{"formula": "Al3In3N4Sb2", "sg": "#156", "xc": "PET-OMAD-S (machine-learned potential)", "cell volume (12 atoms) [Å³]": 214.0, "volume per atom [Å³]": 17.83}
{"formula": "KNi2Te2", "sg": "I4/mmm", "xc": "DFT-LDA", "cell volume (10 atoms) [Å³]": 221.6}
{"formula": "MgIn2CdCl6", "sg": "R3", "xc": "PET-OMAD-S (machine-learned potential)", "cell volume (hexagonal axes) [Å³]": 757.7, "number of formula units Z": 3, "volume per atom [Å³]": 25.26}
{"formula": "HfZrPt6", "sg": "P4/mmm", "xc": "r²SCAN", "cell volume [Å³]": 129.4, "number of atoms in the cell": 8}